First-principles data

compound & symmetry & method & permittivity at 633 nm (ε1) & permittivity at 633 nm (ε2) \\
\hline
La$_{2}$Zn$_{3}$In$_{5}$ & No. 72 & DFT-r2SCAN & -1.8 & 29 \\